{"formula": "Na2H2P2O7", "sg": "Fddd", "xc": "r2SCAN shifted to the HSE06 gap", "n_∞": 1.53, "electronic contribution to the dielectric constant": 2.34, "refractive index at 589 nm": 1.54, "optical anisotropy Δn in the long-wavelength limit": 0.027, "refractive-index anisotropy at 589 nm": 0.028, "constringence": 85, "measured": "Na2H2P2O7 (monoclinic): refractive index 1.51 (at 589 nm)"}
{"formula": "Bi14O16(SeO4)5", "sg": "C2", "case": "interstitial Bi", "xc": "r2SCAN with HSE06 band edges", "transition level ε(1+/3+) measured from the VBM [eV]": 2.22, "transition level ε(1+/3+) measured down from the CBM [eV]": 1.64}
{"formula": "Rb3Np2PuS6", "sg": "C2/m", "xc": "r2SCAN+rVV10", "modulus of the Np atomic spin moment with SO coupling [Bohr magnetons]": 3.51, "modulus of the Pu atomic spin moment with SO coupling [Bohr magnetons]": 4.61, "total spin magnetization with SOC [μB per formula unit]": 12.60}
{"formula": "Ba3In4Bi2", "sg": "C2/m", "xc": "r2SCAN+rVV10", "bulk modulus B [GPa]": 32}